DFT results

[r2SCAN+rVV10 shifted to the HSE06 gap] C9H18N2O2 (#2): principal index of refraction at λ = 589 nm with vibration direction 46° from c = 1.52, principal index of refraction at λ = 589 nm with vibration direction 47° from c = 1.63, refractive index at 589 nm in a direction 22° from the b axis = 1.67
[r2SCAN shifted to the HSE06 gap] ZnHgSrF6 (#163): ordinary refractive index at 589 nm = 1.55, n (E ∥ c, λ = 589 nm) = 1.51
[r2SCAN shifted to the HSE06 gap + spin-orbit coupling] NaBiMoO4(SO4) (I-4): ordinary refractive index at 589 nm = 2.14, n (E ∥ c, λ = 589 nm) = 2.16
[r2SCAN shifted to the HSE06 gap] Sr2CuUS5 (Cmc21): a-axis refractive index at 589 nm = 2.88, refractive index for 589 nm light polarised parallel to the b-axis = 2.80, n (E ∥ c, λ = 589 nm) = 2.51
[r2SCAN shifted to the HSE06 gap] Ge2ClF4 (P1): refractive index at 589 nm in a direction 52° from the b axis = 1.67, index of refraction at 36° to the a-axis for a wavelength of 589 nm = 1.72, refractive index at 589 nm in a direction 49° from the b axis = 1.74
[r2SCAN+rVV10 shifted to the HSE06 gap] triclinic H3BO3 (P-1): RI (589 nm, ⊥ bc plane) = 1.39, principal index of refraction at λ = 589 nm with vibration direction 26° from c = 1.51, refractive index at 589 nm in a direction 56° from the b axis = 1.52
[r2SCAN shifted to the HSE06 gap] Mn5KS8 (#2): principal index of refraction at λ = 589 nm with vibration direction 49° from c = 2.07, index of refraction at 46° to the a-axis for a wavelength of 589 nm = 2.65, refractive index at 589 nm in a direction 41° from the b axis = 3.22
[r2SCAN+rVV10 shifted to the HSE06 gap] Li2PbThSe4 (P2/m): refractive index nearly perpendicular to (100) at a wavelength of 589 nm = 2.90, refractive index for 589 nm light polarised parallel to the b-axis = 3.05, principal index of refraction at λ = 589 nm with vibration direction 6° from c = 3.11
[r2SCAN shifted to the HSE06 gap] ReSrO4Cl (#12): refractive index for 589 nm light polarised parallel to the b-axis = 1.80, principal index of refraction at λ = 589 nm with vibration direction 7° from c = 1.85, refractive index nearly perpendicular to (100) at a wavelength of 589 nm = 1.86
[r2SCAN+rVV10 shifted to the HSE06 gap] YCaKBr6 (#163): ordinary refractive index at 589 nm = 1.77, n (E ∥ c, λ = 589 nm) = 1.76
[r2SCAN+rVV10 shifted to the HSE06 gap] C16H12Cl2N4Zn (#2): principal index of refraction at λ = 589 nm with vibration direction 34° from c = 1.76, refractive index nearly perpendicular to (100) at a wavelength of 589 nm = 2.05, refractive index at 589 nm in a direction 40° from the b axis = 2.10
[r2SCAN shifted to the HSE06 gap] rubidium tellurite (#12): refractive index at 589 nm nearly normal to the ab plane = 1.67, refractive index for 589 nm light polarised parallel to the b-axis = 1.76, index of refraction at 4° to the a-axis for a wavelength of 589 nm = 1.76
[r2SCAN+U shifted to the HSE06 gap] FeV4O12 (P1): index of refraction at 14° to the a-axis for a wavelength of 589 nm = 2.13, refractive index at 589 nm in a direction 42° from the b axis = 2.20, principal index of refraction at λ = 589 nm with vibration direction 44° from c = 2.36
[r2SCAN+U shifted to the HSE06 gap] URb2I4Cl2 (#12): principal index of refraction at λ = 589 nm with vibration direction 48° from c = 1.87, index of refraction at 39° to the a-axis for a wavelength of 589 nm = 1.97, refractive index for 589 nm light polarised parallel to the b-axis = 2.00
[r2SCAN+rVV10 shifted to the HSE06 gap] SnScAgTe3 (#63): a-axis refractive index at 589 nm = 5.32, refractive index for 589 nm light polarised parallel to the b-axis = 5.30, n (E ∥ c, λ = 589 nm) = 4.91
[r2SCAN+rVV10 shifted to the HSE06 gap] CdCe2Cs2S6 (#12): refractive index n for 589 nm light polarised normal to (001) = 2.29, refractive index for 589 nm light polarised parallel to the b-axis = 2.71, a-axis refractive index at 589 nm = 2.73